- AgCuPO4 (space group C2/m): r²SCAN+rVV10 volume of the conventional unit cell 336.0 Å³, number of atoms in the cell 28, volume per atom 12.00 Å³
- ZnHg3S4 (space group R3m): PBEsol conventional cell volume (hexagonal axes, 24 atoms) 569.7 Å³, volume per atom 23.74 Å³
- CuAuCdGeTe4 (space group I-4): SCAN+rVV10 conventional cell volume (16 atoms) 464.1 Å³
- SrPbTi2O6 (space group P4mm): PBE unit cell volume (10 atoms) 128.7 Å³